[r²SCAN] Mg5PtIn in P4/mmm: Pt 5d partial density of states at the Fermi level per eV per Pt atom = 0.10, In 5s partial density of states at the Fermi level per eV per In atom = 0.047, In 5p partial density of states at the Fermi level per eV per In atom = 0.83